Cs2WBr4F2 in C2/m | r2SCAN+U+rVV10 | E_hull: 27 meV/atom | theoretical density: 5.00 g/cm³
HfP2S6 in Fdd2, free holes | r2SCAN with spin–orbit coupling | thermopower at 900 K for a doping level of 1e+18 cm⁻³: 756 μV/K | thermopower at 900 K for a doping level of 1e+19 cm⁻³: 558 μV/K | thermopower at 900 K for a doping level of 1e+20 cm⁻³: 359 μV/K | thermopower at 900 K for a doping level of 1e+21 cm⁻³: 160 μV/K
Cd2Sn2SbAs3 in C2, at 600 K | r2SCAN+rVV10 | lattice thermal conductivity κ_L: 2.3 W m⁻¹ K⁻¹ | k_L (no isotope scattering): 2.3 W m⁻¹ K⁻¹ | lattice thermal conductivity of a polycrystal with 100 nm grains: 1.4 W m⁻¹ K⁻¹ | thermal diffusivity α (lattice only): 1.7 mm²/s | volumetric specific heat at constant volume: 1.39 MJ/(m³ K) | heat-capacity-weighted anharmonic linewidth (% of frequency): 3.7
Cu2Ge2Te3 in R-3m | r2SCAN | bulk modulus B_0: 58 GPa
Zr2GeSiSe2 in P-4m2 | r2SCAN | V/N: 18.9 A^3/atom
VRuCoPt in Pmmm, neutral antisite Pt on the vanadium sublattice (Pt_V), 32-atom supercell, elemental reference states | BEEF-vdW (remark: doubtful: it includes the strain energy of another functional's geometry) | formation energy: 2.06 eV
Sr2MgSb2 in Cmc21, [001] axis strained uniaxially by -1.6% | r2SCAN | V/N: 34.0 A^3/atom
ZnK4As2 in R-3m, #166, zinc-on-potassium antisite, 6c position, (x, y, z) = (0, 0, 0.38) | r2SCAN+rVV10 with HSE06 band edges (remark: further charges may be stable) | (+/−) charge transition level above the VBM: 1.12 eV | (+/−) charge transition level below the CBM: 0.31 eV
PbIn2O5 in Cmcm | HSE06 | calculated band gap: 1.57 eV
BaSbAsO6 in P312 | r2SCAN | shear modulus: 49.1 GPa | Young's modulus: 128 GPa | Poisson coefficient: 0.30 | theoretical density: 5.40 g/cm³ | K: 100 GPa | universal anisotropy factor A_U: 1.3
Nb2Ru5CuB2 in P4/mbm | r2SCAN | Drude plasma frequency: 3.35 eV | v_F,rms: 2.84 ×10⁵ m/s | ρλ: 14.1 ×10⁻¹⁶ Ω m² | plasma frequency along the direction where it is lowest: 2.64 eV | maximum Drude plasma frequency: 4.43 eV | figure of merit ρλ along the optimal transport axis: 8.20 ×10⁻¹⁶ Ω m²
GaTiAsO6 in P321 | r2SCAN+rVV10 | enthalpy of formation: -2.28 eV atom⁻¹
Mg2Pd5Cd in Pbam | r2SCAN | shear modulus: 43 GPa | Young's modulus: 116 GPa
ZnV2O6(001)/rhombohedral Al2O3(01-12) stack | r2SCAN+rVV10 | interfacial work of separation: 1.43 J m-2 | closest atomic contact across the interface: 1.82 Å | interface dipole (ID): -0.714 eV
Mn2P in P4/nmm | r2SCAN | ε″ (interband, 0.5 eV): 22 | ε″ (interband, 0.75 eV): 22 | ε″ (interband, 1 eV): 22 | ε″ (interband, 1.25 eV): 29 | ε″ (interband, 1.5 eV): 23 | ε″ (interband, 2 eV): 24
Na2BiAsTe4 in P2/m | r2SCAN shifted to the HSE06 gap with spin–orbit coupling | refractive index approximately perpendicular to (001) at a wavelength of 589 nm: 4.76 | real part of the refractive index for E ∥ b at 589 nm: 5.30 | refractive index for 589 nm light polarised at an angle of 8° to the a-axis: 5.44